First-principles data

formula & space group & case & method & result \\
\hline
TaNiH3 & Cmcm & element: H & a learned potential, harmonic, on a structure that the potential relaxed and DFT didn't & MLIP ratio of the top to the bottom of the first phonon gap (1 if gapless) 1.39; E$_{ZP}$ (ML potential) 136.5 meV atom⁻¹; harmonic lattice entropy at 298 K from ML force field phonons 73.0 J/(mol K); centroid of the H partial VDOS from a machine-learned force field (MLFF) 1114 cm⁻¹; 1D u$_{rms}$ (H, 298 K, ML potential) 0.140 Å \\
Tc$_{2}$CsAs$_{2}$ & I4/mmm, No. 139 & - & a learned potential, harmonic, on a structure that the potential relaxed and DFT didn't & MLIP ratio of the top to the bottom of the first phonon gap (1 if gapless) 1; E$_{ZP}$ (ML potential) 28.9 meV atom⁻¹; harmonic lattice entropy at 298 K from ML force field phonons 185.5 J/(mol K) \\
CdRb$_{2}$Cs$_{2}$P$_{2}$ & R$\bar{3}$m, No. 166 & element: Rb & PET-OMAD, harmonic (on a structure that the potential relaxed and DFT didn't) & MLIP ratio of the top to the bottom of the first phonon gap (1 if gapless) 1.25; E$_{ZP}$ (ML potential) 17.6 meV atom⁻¹; harmonic lattice entropy at 298 K from ML force field phonons 358.4 J/(mol K); harmonic phonon heat capacity at 298 K calculated with a machine-learned potential 169.4 J/(mol K); centroid of the Rb partial VDOS from a machine-learned force field (MLFF) 60 cm⁻¹; 1D u$_{rms}$ (Rb, 298 K, ML potential) 0.198 Å \\
CsNaSe & P4/nmm & element: Cs & PET-MAD, harmonic (on a structure that the potential relaxed and DFT didn't) & MLIP ratio of the top to the bottom of the first phonon gap (1 if gapless) 1.06; E$_{ZP}$ (ML potential) 19.2 meV atom⁻¹; harmonic lattice entropy at 298 K from ML force field phonons 138.9 J/(mol K); harmonic phonon heat capacity at 298 K calculated with a machine-learned potential 72.9 J/(mol K); centroid of the Cs partial VDOS from a machine-learned force field (MLFF) 54 cm⁻¹; 1D u$_{rms}$ (Cs, 298 K, ML potential) 0.159 Å \\
V$_{2}$H & P4$_{2}$/nnm, No. 134 & element: H & PET-MAD, harmonic (on a structure that the potential relaxed and DFT didn't) & MLIP ratio of the top to the bottom of the first phonon gap (1 if gapless) 3.14; E$_{ZP}$ (ML potential) 115.4 meV atom⁻¹; harmonic lattice entropy at 298 K from ML force field phonons 58.5 J/(mol K); harmonic phonon heat capacity at 298 K calculated with a machine-learned potential 47.4 J/(mol K); centroid of the H partial VDOS from a machine-learned force field (MLFF) 1451 cm⁻¹; 1D u$_{rms}$ (H, 298 K, ML potential) 0.148 Å \\
SnRh$_{2}$ & Pnma, No. 62 & element: Sn & a learned potential, harmonic, on a structure that the potential relaxed and DFT didn't & MLIP ratio of the top to the bottom of the first phonon gap (1 if gapless) 1; E$_{ZP}$ (ML potential) 28.3 meV atom⁻¹; harmonic lattice entropy at 298 K from ML force field phonons 105.3 J/(mol K); centroid of the Sn partial VDOS from a machine-learned force field (MLFF) 156 cm⁻¹; 1D u$_{rms}$ (Sn, 298 K, ML potential) 0.071 Å \\
Pd$_{3}$S$_{4}$Cl$_{2}$ & C2/m, No. 12 & - & PET-MAD, harmonic (on a structure that the potential relaxed and DFT didn't) & MLIP ratio of the top to the bottom of the first phonon gap (1 if gapless) 1.2; E$_{ZP}$ (ML potential) 39.8 meV atom⁻¹; harmonic lattice entropy at 298 K from ML force field phonons 279.9 J/(mol K); harmonic phonon heat capacity at 298 K calculated with a machine-learned potential 201.6 J/(mol K) \\
AgKTe & P4/nmm, No. 129 & element: Ag & PET-OMAD, harmonic (on a structure that the potential relaxed and DFT didn't) & MLIP ratio of the top to the bottom of the first phonon gap (1 if gapless) 1; E$_{ZP}$ (ML potential) 16.3 meV atom⁻¹; harmonic lattice entropy at 298 K from ML force field phonons 149.4 J/(mol K); harmonic phonon heat capacity at 298 K calculated with a machine-learned potential 73.5 J/(mol K); centroid of the Ag partial VDOS from a machine-learned force field (MLFF) 62 cm⁻¹; 1D u$_{rms}$ (Ag, 298 K, ML potential) 0.205 Å \\
AlMg$_{2}$LiNa$_{4}$F$_{12}$ & R3, No. 146 & - & a learned potential, harmonic, on a structure that the potential relaxed and DFT didn't & MLIP ratio of the top to the bottom of the first phonon gap (1 if gapless) 1.03; E$_{ZP}$ (ML potential) 55.0 meV atom⁻¹; harmonic lattice entropy at 298 K from ML force field phonons 446 J/(mol K) \\
monoclinic CsTaP2O8 & P2_1/m, #11 & - & a learned potential, harmonic, on a structure that the potential relaxed and DFT didn't & MLIP ratio of the top to the bottom of the first phonon gap (1 if gapless) 1.14; E$_{ZP}$ (ML potential) 88.0 meV atom⁻¹; harmonic lattice entropy at 298 K from ML force field phonons 245 J/(mol K) \\
Li2ZnO2 & Fdd2 & - & a learned potential, harmonic, on a structure that the potential relaxed and DFT didn't & MLIP ratio of the top to the bottom of the first phonon gap (1 if gapless) 1.12; E$_{ZP}$ (ML potential) 72.7 meV atom⁻¹; harmonic lattice entropy at 298 K from ML force field phonons 80.5 J/(mol K) \\
MgZn2-type Tc$_{2}$Y & - & at: M & PET-OMAD, harmonic, on a structure that the potential relaxed and DFT didn't & MLIP ratio of the top to the bottom of the first phonon gap (1 if gapless) 1; E$_{ZP}$ (ML potential) 28.5 meV atom⁻¹; harmonic lattice entropy at 298 K from ML force field phonons 103.5 J/(mol K); MLIP minimum phonon frequency at M (imaginary modes shown as negative) 73 cm⁻¹ \\